DFT results

## Ca3GaN3 (space group P63/m)
r²SCAN results
formation energy: -0.96 eV per atom

## Ti6Cu4InPb5 (space group No. 38)
HISS results
remark: doubtful: the cell and its end members may not have kept one structure
energy of mixing from Ti3Cu2In3 and Ti3Cu2Pb3 in the P-62m structure: 15.33 meV/atom

## MnSn2S4 (space group No. 65)
r²SCAN results
largest spin moment within a sphere: 4.19 μB

## Ti3Ni2Ir2 (space group No. 12)
r²SCAN results
elastic constant (C11): 308 GPa
elastic constant (C12): 179 GPa
elastic constant (C13): 157 GPa
elastic constant (C22): 264 GPa
elastic constant (C23): 190 GPa
elastic constant (C33): 275 GPa

## Y0.75Ca0.25Mo6S8 (space group No. 148), random solid solution
r²SCAN results
mixing energy: 0.1 meV/atom
interaction parameter: 0.011 eV per shared site
density: 5.49 g/cm³
volume above Vegard's law: 0.0 %

## Co5Rh (space group No. 65)
r²SCAN results
unscreened plasma energy of free electrons: 6.72 eV
least unscreened plasma energy over polarisations: 6.64 eV
plasmonic quality −ε1/ε2 at 633 nm: 0.30
sunlight absorbed by an opaque piece: 30 %
daylight through a 10 nm film: 18 %
width of hyperbolic range: 0.00 eV

## V3Ge/Ge(111) interface
r²SCAN with HSE06 band edges results
electron barrier: 0.58 eV
hole barrier: 0.07 eV

## Zr2TaMo (space group No. 99)
r²SCAN results
states at the Fermi level per eV per atom of its element (Zr 4d): 1.13
states at the Fermi level per eV per atom of its element (Ta 5d): 0.74
states at the Fermi level per eV per atom of its element (Mo 4d): 1.17

## HTeSe2 (space group C2/m)
r²SCAN+rVV10 results
width of hyperbolic range: 2.29 eV
mean interband ε2 from 800 to 2500 nm: 8.8

## Yb4Ni6Al23 (space group C2/m)
r²SCAN results
permittivity at 633 nm (ε1): -0.72
permittivity at 633 nm (ε2): 26

## Cs3AlH6 (space group No. 225)
r²SCAN results
distance to the next valence band: 0.00 eV

## La3CeO4Cl4 (space group No. 25)
r²SCAN+U results
electrons per atom (filled shells, La 5d): 1.2
band centre from the valence band top (filled shells, La 5d): -4.54 eV
electrons per atom (filled shells, La 4f): 0.2
band centre from the valence band top (filled shells, La 4f): -3.61 eV
electrons per atom (filled shells, Ce 5d): 1.2
band centre from the valence band top (filled shells, Ce 5d): -4.53 eV